* CsO$_{3}$ (caesium ozonide) (No. 14): r²SCAN+U with independent particles and r²SCAN+U's gap, where absorption reaches 1 per μm (remark: by direct transitions alone, 0.11 eV above the indirect gap) optical absorption edge taken at α = 1 μm⁻¹ 1.76 eV
* Cu12 Ge5 Pb1 S24 Zn6 (No. 5), gap: own, wavelength: 589, thickness: 500: r²SCAN with independent particles and r²SCANh's gap, where absorption reaches 1 per μm optical absorption edge taken at α = 1 μm⁻¹ 1.07 eV
* chalcopyrite silver gallium ditelluride: r²SCAN+rVV10 with independent particles and HSE06's gap, where absorption reaches 1 per μm optical absorption edge taken at α = 1 μm⁻¹ 1.41 eV
* perovskite calcium tin oxide: r²SCAN with independent particles and HSE06's gap, where absorption reaches 1 per μm (remark: by direct transitions alone, 0.23 eV above the indirect gap) optical absorption edge taken at α = 1 μm⁻¹ 4.46 eV
* orthorhombic trizirconium tetranitride: r²SCAN with independent particles and HSE06's gap, where absorption reaches 1 per μm optical absorption edge taken at α = 1 μm⁻¹ 2.21 eV
* O26 Sn7 Ti6 (No. 15), gap: HSE06, wavelength: 589, thickness: 500: r²SCAN with independent particles and HSE06's gap, where absorption reaches 1 per μm optical absorption edge taken at α = 1 μm⁻¹ 4.30 eV
* B1 La1 N2 (No. 2), gap: HSE06, wavelength: 589, thickness: 500: r²SCAN with independent particles and HSE06's gap, where absorption reaches 1 per μm (remark: by direct transitions alone, 0.24 eV above the indirect gap) optical absorption edge taken at α = 1 μm⁻¹ 3.49 eV
* Cu1 Hg1 I1 Te1 (No. 51): r²SCAN with independent particles and HSE06's gap, where absorption reaches 1 per μm optical absorption edge taken at α = 1 μm⁻¹ 2.15 eV